Calculated properties

VGe₂ (vanadium digermanide) [P6₂22, #180] | DFT (r2SCAN) | mean V on-site force constant 164 N/m | mean Ge on-site force constant 145 N/m
Hf3GeO8 [P-43m], interstitial Hf | DD-RSH-CAM | (+4/+3) charge transition level above the VBM 3.77 eV | (+4/+3) charge transition level below the CBM 3.43 eV | (+3/+2) charge transition level above the VBM 4.14 eV | (+3/+2) charge transition level below the CBM 3.07 eV
Cu₄Al₃ [R-3, #148] | DFT (r2SCAN) | 3d-projected electron count per Cu site in the occupied bands 9.7 | band center ε_3d − EF of occupied Cu states -4.36 eV | 3p-projected electron count per Al site in the occupied bands 2.7 | band center ε_3p − EF of occupied Al states -4.74 eV
amorphous Al63Si28Y9 oxide | a learned potential | mass density 2.953 g/cm^3 | number of atoms per unit volume 79.465 atoms/nm³ | ⟨CN_cation⟩ 4.485
La₈Ir₃Pt₂ [P-1, #2] | DFT (r2SCAN) | 5d-projected electron count per Pt site in the occupied bands 8.9 | band center ε_5d − EF of occupied Pt states -3.63 eV
Pt6Si2As [I4/mmm] | DFT (r2SCAN) | formation enthalpy -0.57 eV per atom
Ba2CoPdN [P4/mmm] | DFT (r2SCAN) | mean imaginary part of the interband dielectric function from 800 to 2500 nm 12
NaSrCmWO₆ [F-43m, #216] | r2SCAN shifted to the HSE06 gap | energy at which direct absorption first reaches 10 per micrometre 4.57 eV | direct absorption coefficient at 589 nm 0.00 per μm | η_max of an ideal 0.5 μm thick solar cell (direct transitions only) 0.0 %
W₂Mo [I4/mmm, #139] | DFT (r2SCAN) | plasma energy ħω_p 7.51 eV | √⟨v_F²⟩ 8.90 ×10⁵ m/s | product of electrical resistivity ρ and carrier mean free path λ 8.14 ×10⁻¹⁶ Ω m² | lowest free-carrier plasma energy 7.46 eV | maximum plasma frequency 7.63 eV | product of resistivity and electron mean free path along the most favourable axis 7.67 ×10⁻¹⁶ Ω m²
Fe₅Sb₄ [Imm2, #44] | DFT (r2SCAN) | total spin mag. moment incl. SO coupling 11.84 μB per formula unit
PdCu₂Zn₂ [R-3m, #166] | GAM | V/N 14.1 Å³ per atom
VFe₂Al [P4/mmm, #123] | PET-OMat-S (machine-learned potential) | formation enthalpy -0.36 eV per atom
Ni₂PdF₈ [C2/m, #12], at 300 K | r2SCAN+U | cutoff frequency for 50% of the phonon heat transport in 100 nm grains 67 cm⁻¹ | cutoff frequency for 90% of the phonon heat transport in 100 nm grains 175 cm⁻¹
La₂HfN₂Se₂ [I4/mmm, #139], conduction-band electrons | HSE06+SOC | thermopower at 600 K for a doping level of 1e+18 cm⁻³ -546 μV K⁻¹ | thermopower at 600 K for a doping level of 1e+19 cm⁻³ -348 μV K⁻¹ | thermopower at 600 K for a doping level of 1e+20 cm⁻³ -159 μV K⁻¹ | thermopower at 600 K for a doping level of 1e+21 cm⁻³ -55 μV K⁻¹
Ag₂CuCoO₄ [P2/m, #10] | hybrid DFT (HSE06) | calculated VBM–CBM gap 1.37 eV
LiIn [Fd-3m] | optB88-vdW | C33 34.1 GPa | C44 24.2 GPa | C66 24.2 GPa [experiment: C44 26.66 GPa (single crystal, 293 K, ultrasonic)]